DFT results

Compound	Symmetry	Functional	Volume [Å³ per atom]
CaZnAsI	R-3m	r2SCAN+rVV10	27